1. CsRbTe3 (#36): r²SCAN+rVV10 cell volume V (20 atoms) 854.6 Å³, volume per atom 42.73 Å³
2. BaSr2In3Sn3H3 (#146): PBE0+SOC cell volume V (hexagonal axes, 36 atoms) 913.0 Å³
3. Sc6Y2CN (#225): PET-OMat-S (machine-learned potential) cell volume V 824.2 Å³, number of atoms in the cell 40
4. Ba2PbSrO4 (#123): HSE06 hybrid DFT cell volume V 154.3 Å³, number of formula units Z 1, volume per atom 19.29 Å³
5. MnSiN2 (#33): DFT (PBE) cell volume V 172.1 Å³, number of atoms in the cell 16, volume per atom 10.75 Å³
6. rock-salt TiC (#225): GFN1-xTB (tight binding) cell volume V 78.38 Å³, number of atoms in the cell 8
7. Sr2Zn3 (#71): DFT-LDA cell volume V 235.7 Å³, number of formula units Z 2
8. Cs2BeS2 (#72): r2SCAN meta-GGA cell volume V 594.8 Å³, number of atoms in the cell 20, volume per atom 29.74 Å³
9. HfTiInAl (#99): HSEsol cell volume V 73.10 Å³, number of formula units Z 1
10. Ca3Cu2 (#71): HISS (remark: doubtful: it relaxed to a cell whose proportions differ from the given one's by over 8%) cell volume V (Z = 2) 292.9 Å³
11. CsGaSiO4 (P63): HSE06 hybrid DFT cell volume V 232.8 Å³, number of atoms in the cell 14
12. In2PAs (#115): PET-OMAD-S (machine-learned potential) cell volume V 107.1 Å³, number of formula units Z 1, volume per atom 26.78 Å³